Computed values

PBEsol+DMFT at 600 K with a fixed double counting predicts that NiPd3Se in P2_1, monoclinic (double counting: fixed, bands: pbesol, kelvin: 600) has a magnetic-ion character at the poorer band edge in DMFT, set to 0 if gapless or if a wide band determines the gap of 0.00 %.